Computed values

formula  space group  theory  remark  magnetic moment per formula unit [μB]
CrLiO₆V  P1  r²SCAN+U  -  0.00
Mn6Zn7  R-3m  DFT (LDA)  not the ground state  19.05
Mg2ZnCuO4  Pm  DFT-r2SCAN  another spin order may be lower  1.00
AlCa₂LiSi₂  Ibam  DFT-PBEsol  -  0.00
Fe₂O₉S₃  P6₃/m  DFT-r2SCAN  -  0.00
Au₂Ba₅Zn  I4/mcm  DFT-r2SCAN  -  0.10
L21 Co₂SnV  -  DFT-PBEsol  -  2.94
CrGe₂Sc  Pbam  DFT-r2SCAN  -  0.00
Cu3Pt2Ni  P3m1  DFT-HSE06  another spin order may be lower  1.47
C₃H₆S₃  Pmn2₁  r²SCAN+D4  -  0.00
BeMnO₂  P3₁21  r²SCAN+U  -  0.00
CuGaSnS4  I-4  DFT-r2SCAN  -  0.00